First-principles data

At the r2SCAN+rVV10 level, CdAlGeAs3 (space group #9) shows a cell volume V (24 atoms) of 580.3 Å³ and a volume per atom of 24.18 Å³.
At the r2SCAN level, NdTh2As4 (space group #122) shows a cell volume V (Z = 4) of 705.3 Å³.
According to PBEsol, CaCu4As2 (space group #166) has a cell volume V (hexagonal axes) of 325.8 Å³ and a number of atoms in the cell of 21.
According to r2SCAN+rVV10, Rb4Si2Se3S3 (space group #8) has a cell volume V of 741.4 Å³, a number of formula units Z of 2 and a volume per atom of 30.89 Å³.
At the PBEsol level, AuIn2 (space group #225) shows a cell volume V of 279.6 Å³, a number of atoms in the cell of 12 and a volume per atom of 23.30 Å³.
According to PBEsol, ZnCdAl4O8 (space group F-43m) has a cell volume V (56 atoms) of 562.2 Å³.
At the GFN1-xTB (tight binding) level, AgCl (space group #194) shows a cell volume V of 103.5 Å³ and a number of formula units Z of 2.
At the PBE level, MgH (space group Fm-3m) shows a cell volume V of 93.84 Å³ and a number of formula units Z of 4.
At the r2SCAN level, γ-TiAl shows a cell volume V of 32.18 Å³, a number of formula units Z of 1 and a volume per atom of 16.09 Å³.
At the PET-OMat-S (machine-learned potential) level, Mg4ScZn5 (space group #123) shows a cell volume V (10 atoms) of 181.4 Å³.
At the r2SCAN level, LaAgGa (space group #109) shows a cell volume V of 300.6 Å³, a number of formula units Z of 4 and a volume per atom of 25.05 Å³.
At the EAM (force field) level, CoPd3 (space group Pm-3m) shows a cell volume V (Z = 1) of 55.84 Å³ and a volume per atom of 13.96 Å³.
According to rev-vdW-DF2, MoReS4 (space group #164) has a cell volume V (Z = 2) of 212.0 Å³.
According to HSE06+D3, Bi2Sb2SeTe5 (space group #10) has a cell volume V of 324.3 Å³ and a number of formula units Z of 1.
According to SevenNet-l3i5 (machine-learned potential), CuInSn6 (space group #148) (remark: doubtful: it relaxed to a cell whose proportions differ from the given one's by over 8%) has a cell volume V (hexagonal axes) of 633.4 Å³, a number of atoms in the cell of 24 and a volume per atom of 26.39 Å³.
At the MACE-MPA-0 (machine-learned potential) level, AlIn3N4 (space group #215) shows a cell volume V of 116.0 Å³, a number of atoms in the cell of 8 and a volume per atom of 14.50 Å³.
At the r2SCAN level, antifluorite Mg2Ge shows a cell volume V (12 atoms) of 258.0 Å³ and a volume per atom of 21.50 Å³.
According to PBEsol+D3, Cu2InBSe4 (space group #82) has a cell volume V of 323.9 Å³, a number of formula units Z of 2 and a volume per atom of 20.24 Å³.
According to r2SCAN, MgScIrCu (space group #216) has a cell volume V (16 atoms) of 253.4 Å³ and a volume per atom of 15.84 Å³.
At the r2SCAN+U level, Ca2HfVO6 (space group #12) shows a cell volume V of 236.6 Å³, a number of atoms in the cell of 20 and a volume per atom of 11.83 Å³.
At the r2SCAN level, Y2V2O7 (space group Fd-3m) shows a cell volume V of 998.8 Å³, a number of formula units Z of 8 and a volume per atom of 11.35 Å³.
At the MACE-MPA-0 (machine-learned potential) level, MnFeCo3NiPd2 (space group #12) shows a cell volume V (Z = 2) of 202.3 Å³.
At the r2SCAN level, V3Ga2Al (space group #65) shows a cell volume V of 173.4 Å³ and a number of atoms in the cell of 12.
At the PBE level, In (space group P6/mmm) shows a cell volume V (1 atom) of 28.06 Å³.
At the r2SCAN+D3(BJ) level, cubic InAs (space group #216) shows a cell volume V (Z = 4) of 224.7 Å³.
At the r2SCAN level, CaAu2SnGe (space group #129) shows a cell volume V of 222.2 Å³ and a number of atoms in the cell of 10.
According to EAM (force field), Ti2W10Al3Cu (space group #42) has a cell volume V of 1068 Å³ and a number of formula units Z of 4.
At the LDA level, PtS (space group #131) shows a cell volume V of 72.23 Å³ and a number of atoms in the cell of 4.
At the PBEsol level, MgZnO2 (space group #156) shows a cell volume V (4 atoms) of 47.33 Å³.
According to HSE06, SrPd2ZnAl (space group #119) has a cell volume V (Z = 2) of 203.5 Å³.
According to r2SCAN, TiCo4Be3 (space group #123) has a cell volume V of 76.64 Å³ and a number of formula units Z of 1.
According to r2SCAN, Ga (space group Cmcm) has a cell volume V (4 atoms) of 72.48 Å³.